Computed values

At the r2SCAN level, Sr2Ag4Ga3Al (P-4m2, No. 115) shows a conventional cell volume (10 atoms) of 218.1 Å³.
According to r2SCAN, Hf2CoCuSn2 (I-42d, No. 122) has a cell volume (Z = 4) of 456.0 Å³.
According to r2SCAN, CsNaSn2F6 (P6_3mc, No. 186) has a unit cell volume (20 atoms) of 479.4 Å³.
At the r2SCAN level, CaLa2TiO6 (R-3) shows a volume of the conventional unit cell (hexagonal axes, Z = 3) of 409.6 Å³.
According to PBEsol, Fe2Rh8PtAuGa4 (I4/mmm, No. 139) has a cell volume (32 atoms) of 438.3 Å³ and a volume per atom of 13.70 Å³.
At the r2SCAN+rVV10 level, K5PtAuO2 (P4/mmm, No. 123) shows a unit cell volume of 248.6 Å³, a number of atoms in the cell of 9 and a volume per atom of 27.62 Å³.
At the r2SCAN level, Y3AuZn2Al2Ga (Amm2, No. 38) shows a unit-cell volume (18 atoms) of 363.1 Å³ and a volume per atom of 20.17 Å³.
At the r2SCAN+U+rVV10 level, CuMnBr5 (C2/c, No. 15) shows a unit cell volume of 753.2 Å³ and a number of formula units Z of 4.
According to r2SCAN, Sr2CuF6 (Pba2, No. 32) has a conventional cell volume of 539.3 Å³ and a number of atoms in the cell of 36.
According to PBE, V2NbMoO8 (Cmmm, No. 65) has a volume of the unit cell (Z = 2) of 261.0 Å³.
According to PBEsol, marcasite-type RuN2 has a unit cell volume of 52.73 Å³, a number of formula units Z of 2 and a volume per atom of 8.789 Å³.
According to r2SCAN, rock salt MgS (Fm-3m, No. 225) has a volume of the conventional unit cell of 140.1 Å³, a number of formula units Z of 4 and a volume per atom of 17.51 Å³.
At the PBEsol level, CsZnSb (P6_3/mmc, No. 194) shows a unit cell volume (6 atoms) of 209.6 Å³ and a volume per atom of 34.94 Å³.
According to PET-OMat-S (machine-learned potential), CsCl-type ZrRu has a cell volume V of 34.99 Å³ and a number of formula units Z of 1.
According to r2SCAN, Hf6RhSn2 (P-62m, No. 189) has a cell volume (9 atoms) of 188.7 Å³ and a volume per atom of 20.97 Å³.
According to r2SCAN, AcGaN2 (Pmmn, No. 59) has a conventional cell volume (Z = 2) of 117.9 Å³.